Calculated properties

r2SCAN predicts that SrIr2In9 intermetallic in P6/mmm has a volume of the unit cell of 293.9 Å³, a number of formula units Z of 1 and a volume per atom of 24.49 Å³.

r2SCAN predicts that the gadolinium rhenium manganese boride Gd2ReMnB4 in P21/m has a unit cell volume (16 atoms) of 205.6 Å³ and a volume per atom of 12.85 Å³.

rigid-ion Morse (force field) gives Si3GeO8 in Cc a cell volume of 586.7 Å³, a number of formula units Z of 4 and a volume per atom of 12.22 Å³.

r2SCAN gives LuPt2Ga2 intermetallic in P-3m1 a cell volume of 93.75 Å³, a number of atoms in the cell of 5 and a volume per atom of 18.75 Å³.

r2SCAN+D3(BJ) gives the zirconium niobium telluride ZrNb2Te6 in C2/m a unit cell volume of 496.6 Å³ and a number of atoms in the cell of 18.

SOGGA11 gives Nb4CoAg2 intermetallic in Cmmm a unit cell volume (Z = 2) of 236.9 Å³ and a volume per atom of 16.92 Å³.

MACE-MPA-0 (machine-learned potential) gives the zirconium titanium niobium nitride Zr3Ti2NbN6 in P3m1 a volume of the unit cell (12 atoms) of 133.6 Å³.

PBE predicts that the nickel silicide Ni2Si in Fm-3m has a unit cell volume (Z = 4) of 150.5 Å³.

r2SCAN+rVV10 gives the lead mercury sulfide PbHgS2 in P3m1 a volume of the conventional unit cell (4 atoms) of 119.3 Å³ and a volume per atom of 29.82 Å³.

PBE+D3(BJ) gives Bi4Te3SSe2 in Pm a cell volume V of 304.7 Å³, a number of formula units Z of 1 and a volume per atom of 30.47 Å³.

r2SCAN gives SnCdCu2Se3S in Cm a cell volume V (Z = 2) of 378.2 Å³.

SevenNet-0 (machine-learned potential) predicts that Bi3Zn4Sr4AsF4 in I4mm has a volume of the unit cell (32 atoms) of 736.2 Å³.

HSE06 predicts that HfTi2Re intermetallic in Immm has a unit cell volume (8 atoms) of 141.1 Å³ and a volume per atom of 17.64 Å³.

PBEsol gives Ca6MgCd3Al2 in I4mm a unit cell volume of 636.9 Å³ and a number of formula units Z of 2.

r2SCAN predicts that cubic langbeinite Na2Mg2S3O12 has a cell volume V (76 atoms) of 943.2 Å³.

PBEsol gives the indium aluminum arsenide In6AlAs7 in R3m a volume of the unit cell (hexagonal axes, 42 atoms) of 1150 Å³ and a volume per atom of 27.39 Å³.

HISS gives the strontium zinc oxide SrZnO2 in P3121 a unit cell volume of 180.3 Å³, a number of atoms in the cell of 12 and a volume per atom of 15.03 Å³.

r2SCAN gives the lead copper oxide PbCu2O2 in C2/c a unit cell volume of 300.6 Å³ and a number of formula units Z of 4.

r2SCAN gives Y2NiCu4Ga3 intermetallic in P-4m2 a conventional cell volume (Z = 1) of 163.5 Å³.

MACE-MPA-0 (machine-learned potential) predicts that CdSnBi2 intermetallic in Pmmn has a volume of the unit cell (8 atoms) of 240.8 Å³.

PBE+D3(BJ) gives In4TeSeS2 in P3m1 a conventional cell volume of 232.5 Å³, a number of formula units Z of 1 and a volume per atom of 29.06 Å³.

r2SCAN predicts that Be27PoS26 in R3m has a unit cell volume (hexagonal axes, Z = 3) of 2424 Å³.

PBEsol gives the hafnium tantalum oxide HfTa3O8 in Cmmm a conventional cell volume (Z = 2) of 244.4 Å³.

r2SCAN predicts that V4AuBiTm2O16 in P-4m2 has a unit cell volume of 310.8 Å³ and a number of formula units Z of 1.